Calculated properties

Within r2SCAN+SOC, p-type transport in Ba2WS5 (I4mm, tetragonal) (remark: The undoped crystal's own electrons and holes change the coefficient by 10 μV/K or more up to 10¹⁸ per cm³ at 600 K and up to 10¹⁹ at 900 K, and the second set's often at heavier doping and lower temperature too. Those values hang on the gap, and on giving electrons and holes the same relaxation time. r2SCAN usually makes a gap too narrow. HSE06 gives these bands a gap of 1.20 eV) is found to have a thermopower at 600 K for a doping level of 1e+18 cm⁻³ of 574 uV/K, a thermopower at 600 K for a doping level of 1e+19 cm⁻³ of 403 uV/K, a thermopower at 600 K for a doping level of 1e+20 cm⁻³ of 218 uV/K and a thermopower at 600 K for a doping level of 1e+21 cm⁻³ of 93 uV/K.
Conduction electrons in AuInGeS3 (Cmcm, orthorhombic) was studied in r2SCAN+SOC (remark: The undoped crystal's own electrons and holes change the coefficient by 10 μV/K or more up to 10¹⁸ per cm³ at 900 K, and the second set's often at heavier doping and lower temperature too. Those values hang on the gap, and on giving electrons and holes the same relaxation time. r2SCAN usually makes a gap too narrow. HSE06 gives these bands a gap of 1.23 eV), where its thermopower at 600 K for a doping level of 1e+18 cm⁻³ equals -500 uV/K, its thermopower at 600 K for a doping level of 1e+19 cm⁻³ equals -310 uV/K, its thermopower at 600 K for a doping level of 1e+20 cm⁻³ equals -156 uV/K and its thermopower at 600 K for a doping level of 1e+21 cm⁻³ equals -88 uV/K.
Within HSE06+SOC, p-type transport in Sr3Y(BO3)3 (BOYS) (R-3, rhombohedral) (remark: The holes are so heavy that they may hop rather than move in bands, which the calculation assumes) is found to have a thermopower at 600 K for a doping level of 1e+18 cm⁻³ of 816 uV/K, a thermopower at 600 K for a doping level of 1e+19 cm⁻³ of 618 uV/K, a thermopower at 600 K for a doping level of 1e+20 cm⁻³ of 419 uV/K and a thermopower at 600 K for a doping level of 1e+21 cm⁻³ of 218 uV/K.
Within r2SCAN+SOC, p-type transport in BaCO3 (barium carbonate) (Pmmn, orthorhombic) is found to have a thermopower at 600 K for a doping level of 1e+18 cm⁻³ of 758 uV/K, a thermopower at 600 K for a doping level of 1e+19 cm⁻³ of 560 uV/K, a thermopower at 600 K for a doping level of 1e+20 cm⁻³ of 363 uV/K and a thermopower at 600 K for a doping level of 1e+21 cm⁻³ of 179 uV/K.
Within HSE06+SOC, conduction electrons in Sr3MgTa2O9 (strontium magnesium tantalate) (P-3m1, trigonal) is found to have a thermopower at 600 K for a doping level of 1e+18 cm⁻³ of -573 uV/K, a thermopower at 600 K for a doping level of 1e+19 cm⁻³ of -377 uV/K, a thermopower at 600 K for a doping level of 1e+20 cm⁻³ of -206 uV/K and a thermopower at 600 K for a doping level of 1e+21 cm⁻³ of -102 uV/K.
P-type transport in Ba3InB9O18 (P63/m, hexagonal) was studied in HSE06+SOC, where its thermopower at 600 K for a doping level of 1e+18 cm⁻³ equals 758 uV/K, its thermopower at 600 K for a doping level of 1e+19 cm⁻³ equals 560 uV/K, its thermopower at 600 K for a doping level of 1e+20 cm⁻³ equals 362 uV/K and its thermopower at 600 K for a doping level of 1e+21 cm⁻³ equals 165 uV/K.
Holes in Sr3CaTi4O12 (C2) was studied in r2SCAN+SOC, where its thermopower at 600 K for a doping level of 1e+18 cm⁻³ equals 807 uV/K, its thermopower at 600 K for a doping level of 1e+19 cm⁻³ equals 608 uV/K, its thermopower at 600 K for a doping level of 1e+20 cm⁻³ equals 410 uV/K and its thermopower at 600 K for a doping level of 1e+21 cm⁻³ equals 215 uV/K.
Within HSE06+SOC, p-type transport in BaCa2Y6O12 (P-6, hexagonal) (remark: The holes are so heavy that they may hop rather than move in bands, which the calculation assumes) is found to have a thermopower at 600 K for a doping level of 1e+18 cm⁻³ of 814 uV/K, a thermopower at 600 K for a doping level of 1e+19 cm⁻³ of 615 uV/K, a thermopower at 600 K for a doping level of 1e+20 cm⁻³ of 417 uV/K and a thermopower at 600 K for a doping level of 1e+21 cm⁻³ of 220 uV/K.
Within r2SCAN+SOC, p-type transport in monoclinic Sr2CdWO6 is found to have a thermopower at 600 K for a doping level of 1e+18 cm⁻³ of 813 uV/K, a thermopower at 600 K for a doping level of 1e+19 cm⁻³ of 615 uV/K, a thermopower at 600 K for a doping level of 1e+20 cm⁻³ of 418 uV/K and a thermopower at 600 K for a doping level of 1e+21 cm⁻³ of 225 uV/K.
P-type transport in kappa-aluminium oxide was studied in r2SCAN+SOC (remark: The holes are so heavy that they may hop rather than move in bands, which the calculation assumes), where its thermopower at 600 K for a doping level of 1e+18 cm⁻³ equals 843 uV/K, its thermopower at 600 K for a doping level of 1e+19 cm⁻³ equals 644 uV/K, its thermopower at 600 K for a doping level of 1e+20 cm⁻³ equals 446 uV/K and its thermopower at 600 K for a doping level of 1e+21 cm⁻³ equals 246 uV/K.
Holes in Zn2TiO4 (Fd-3m) was studied in HSE06+SOC, where its thermopower at 600 K for a doping level of 1e+18 cm⁻³ equals 759 uV/K, its thermopower at 600 K for a doping level of 1e+19 cm⁻³ equals 561 uV/K, its thermopower at 600 K for a doping level of 1e+20 cm⁻³ equals 365 uV/K and its thermopower at 600 K for a doping level of 1e+21 cm⁻³ equals 191 uV/K.
Within HSE06+SOC, electrons in Ca4AsPO (I4mm) is found to have a thermopower at 600 K for a doping level of 1e+18 cm⁻³ of -456 uV/K, a thermopower at 600 K for a doping level of 1e+19 cm⁻³ of -262 uV/K and a thermopower at 600 K for a doping level of 1e+20 cm⁻³ of -102 uV/K.
P-type transport in Cu4HfTe4 (I-42m, tetragonal) was studied in HSE06+SOC, where its thermopower at 600 K for a doping level of 1e+18 cm⁻³ equals 653 uV/K, its thermopower at 600 K for a doping level of 1e+19 cm⁻³ equals 456 uV/K, its thermopower at 600 K for a doping level of 1e+20 cm⁻³ equals 275 uV/K and its thermopower at 600 K for a doping level of 1e+21 cm⁻³ equals 129 uV/K.
Within r2SCAN+SOC, p-type transport in HgGaSbTe (R3m, rhombohedral) (remark: The undoped crystal's own electrons and holes change the coefficient by 10 μV/K or more up to 10¹⁸ per cm³ at 300 K, up to 10¹⁹ at 600 K and up to 10²⁰ at 900 K, and the second set's often at heavier doping and lower temperature too. Those values, of which some even have their sign reversed, hang on the gap, and on giving electrons and holes the same relaxation time. r2SCAN can close a real gap. HSE06 gives these bands a gap of 0.01 eV) is found to have a thermopower at 600 K for a doping level of 1e+18 cm⁻³ of -51 uV/K, a thermopower at 600 K for a doping level of 1e+19 cm⁻³ of 102 uV/K and a thermopower at 600 K for a doping level of 1e+20 cm⁻³ of 130 uV/K.
Within r2SCAN+SOC, p-type transport in Sr6Mg7H26 (C2/m, monoclinic) is found to have a thermopower at 600 K for a doping level of 1e+18 cm⁻³ of 686 uV/K, a thermopower at 600 K for a doping level of 1e+19 cm⁻³ of 488 uV/K, a thermopower at 600 K for a doping level of 1e+20 cm⁻³ of 289 uV/K and a thermopower at 600 K for a doping level of 1e+21 cm⁻³ of 83 uV/K.
Within r2SCAN+SOC, conduction electrons in CdZnSe2 (Pmn21, orthorhombic) is found to have a thermopower at 600 K for a doping level of 1e+18 cm⁻³ of -312 uV/K, a thermopower at 600 K for a doping level of 1e+19 cm⁻³ of -138 uV/K and a thermopower at 600 K for a doping level of 1e+20 cm⁻³ of -42 uV/K.
Electrons in ZnSe (Fm-3m) was studied in r2SCAN+SOC (remark: The undoped crystal's own electrons and holes change the coefficient by 10 μV/K or more up to 10²⁰ per cm³ at 300 K, up to 10²⁰ at 600 K and up to 10²¹ at 900 K, and the second set's often at heavier doping and lower temperature too. Those values, of which some even have their sign reversed, hang on the overlap, and on giving electrons and holes the same relaxation time. r2SCAN can close a real gap. HSE06 gives these bands no gap), where its thermopower at 600 K for a doping level of 1e+18 cm⁻³ equals 48 uV/K, its thermopower at 600 K for a doping level of 1e+19 cm⁻³ equals 48 uV/K, its thermopower at 600 K for a doping level of 1e+20 cm⁻³ equals 44 uV/K and its thermopower at 600 K for a doping level of 1e+21 cm⁻³ equals -18 uV/K.
Within HSE06+SOC, conduction electrons in YInO3 (yttrium indate) (R-3c, rhombohedral) is found to have a thermopower at 600 K for a doping level of 1e+18 cm⁻³ of -472 uV/K, a thermopower at 600 K for a doping level of 1e+19 cm⁻³ of -277 uV/K and a thermopower at 600 K for a doping level of 1e+20 cm⁻³ of -109 uV/K.
Electrons in BaAg2S2 (P-3m1) was studied in HSE06+SOC, where its thermopower at 600 K for a doping level of 1e+18 cm⁻³ equals -391 uV/K, its thermopower at 600 K for a doping level of 1e+19 cm⁻³ equals -202 uV/K and its thermopower at 600 K for a doping level of 1e+20 cm⁻³ equals -67 uV/K.
Within HSE06+SOC, conduction electrons in Cs2Al2O(AsO4)2 (P-1, triclinic) is found to have a thermopower at 600 K for a doping level of 1e+18 cm⁻³ of -485 uV/K, a thermopower at 600 K for a doping level of 1e+19 cm⁻³ of -290 uV/K and a thermopower at 600 K for a doping level of 1e+20 cm⁻³ of -118 uV/K.
Within r2SCAN+SOC, p-type transport in Cu2InAlTe4 (I-42m, tetragonal) (remark: The undoped crystal's own electrons and holes change the coefficient by 10 μV/K or more up to 10¹⁸ per cm³ at 600 K and up to 10¹⁹ at 900 K, and the second set's often at heavier doping and lower temperature too. Those values, of which some even have their sign reversed, hang on the gap, and on giving electrons and holes the same relaxation time. r2SCAN usually makes a gap too narrow. HSE06 gives these bands a gap of 1.00 eV) is found to have a thermopower at 600 K for a doping level of 1e+18 cm⁻³ of 432 uV/K, a thermopower at 600 K for a doping level of 1e+19 cm⁻³ of 358 uV/K, a thermopower at 600 K for a doping level of 1e+20 cm⁻³ of 179 uV/K and a thermopower at 600 K for a doping level of 1e+21 cm⁻³ of 74 uV/K.
Within r2SCAN+SOC, holes in Li4TaNb3O12 (R3) is found to have a thermopower at 600 K for a doping level of 1e+18 cm⁻³ of 855 uV/K, a thermopower at 600 K for a doping level of 1e+19 cm⁻³ of 657 uV/K, a thermopower at 600 K for a doping level of 1e+20 cm⁻³ of 459 uV/K and a thermopower at 600 K for a doping level of 1e+21 cm⁻³ of 267 uV/K.
Within r2SCAN+SOC, electrons in SrGeO3 (C2/c) is found to have a thermopower at 600 K for a doping level of 1e+18 cm⁻³ of -474 uV/K, a thermopower at 600 K for a doping level of 1e+19 cm⁻³ of -279 uV/K and a thermopower at 600 K for a doping level of 1e+20 cm⁻³ of -111 uV/K.
Within r2SCAN+SOC, conduction electrons in SiSeS (P21/c, monoclinic) is found to have a thermopower at 600 K for a doping level of 1e+18 cm⁻³ of -711 uV/K, a thermopower at 600 K for a doping level of 1e+19 cm⁻³ of -512 uV/K, a thermopower at 600 K for a doping level of 1e+20 cm⁻³ of -315 uV/K and a thermopower at 600 K for a doping level of 1e+21 cm⁻³ of -126 uV/K.
P-type transport in CuHg2AlS4 (I-4, tetragonal) was studied in HSE06+SOC, where its thermopower at 600 K for a doping level of 1e+18 cm⁻³ equals 717 uV/K, its thermopower at 600 K for a doping level of 1e+19 cm⁻³ equals 519 uV/K, its thermopower at 600 K for a doping level of 1e+20 cm⁻³ equals 324 uV/K and its thermopower at 600 K for a doping level of 1e+21 cm⁻³ equals 146 uV/K.
Within r2SCAN+SOC, conduction electrons in Pt3In2 (P63/mmc, hexagonal) (remark: The undoped crystal's own electrons and holes change the coefficient by 10 μV/K or more up to 10²¹ per cm³ at 300 K, up to 10²¹ at 600 K and up to 10²¹ at 900 K, and the second set's often at heavier doping and lower temperature too. Those values, of which some even have their sign reversed, hang on the overlap, and on giving electrons and holes the same relaxation time) is found to have a thermopower at 600 K for a doping level of 1e+18 cm⁻³ of 0 uV/K, a thermopower at 600 K for a doping level of 1e+19 cm⁻³ of 0 uV/K, a thermopower at 600 K for a doping level of 1e+20 cm⁻³ of -3 uV/K and a thermopower at 600 K for a doping level of 1e+21 cm⁻³ of -27 uV/K.
Holes in Sr2GaSbO6 (Fm-3m) was studied in HSE06+SOC, where its thermopower at 600 K for a doping level of 1e+18 cm⁻³ equals 791 uV/K, its thermopower at 600 K for a doping level of 1e+19 cm⁻³ equals 593 uV/K, its thermopower at 600 K for a doping level of 1e+20 cm⁻³ equals 395 uV/K and its thermopower at 600 K for a doping level of 1e+21 cm⁻³ equals 202 uV/K.
Conduction electrons in BaTiOF4 (Pbcm, orthorhombic) was studied in HSE06+SOC, where its thermopower at 600 K for a doping level of 1e+18 cm⁻³ equals -777 uV/K, its thermopower at 600 K for a doping level of 1e+19 cm⁻³ equals -579 uV/K, its thermopower at 600 K for a doping level of 1e+20 cm⁻³ equals -380 uV/K and its thermopower at 600 K for a doping level of 1e+21 cm⁻³ equals -174 uV/K.
Holes in BaBi2F8 (C2/m) was studied in HSE06+SOC, where its thermopower at 600 K for a doping level of 1e+18 cm⁻³ equals 696 uV/K, its thermopower at 600 K for a doping level of 1e+19 cm⁻³ equals 498 uV/K, its thermopower at 600 K for a doping level of 1e+20 cm⁻³ equals 301 uV/K and its thermopower at 600 K for a doping level of 1e+21 cm⁻³ equals 114 uV/K.
P-type transport in LiYbBi (Pnma, orthorhombic) was studied in r2SCAN+SOC (remark: The undoped crystal's own electrons and holes change the coefficient by 10 μV/K or more up to 10²¹ per cm³ at 300 K, up to 10²¹ at 600 K and up to 10²¹ at 900 K, and the second set's often at heavier doping and lower temperature too. Those values, of which some even have their sign reversed, hang on the overlap, and on giving electrons and holes the same relaxation time. r2SCAN can close a real gap; The holes are so heavy that they may hop rather than move in bands, which the calculation assumes), where its thermopower at 600 K for a doping level of 1e+18 cm⁻³ equals -75 uV/K, its thermopower at 600 K for a doping level of 1e+19 cm⁻³ equals -75 uV/K, its thermopower at 600 K for a doping level of 1e+20 cm⁻³ equals -76 uV/K and its thermopower at 600 K for a doping level of 1e+21 cm⁻³ equals -84 uV/K.
Holes in SnICl (Pnma) was studied in HSE06+SOC, where its thermopower at 600 K for a doping level of 1e+18 cm⁻³ equals 738 uV/K, its thermopower at 600 K for a doping level of 1e+19 cm⁻³ equals 540 uV/K, its thermopower at 600 K for a doping level of 1e+20 cm⁻³ equals 342 uV/K and its thermopower at 600 K for a doping level of 1e+21 cm⁻³ equals 150 uV/K.